Computed values

rhombohedral perovskite BiAlO3 by r²SCAN+rVV10 → flatness of the equilibrium shape 1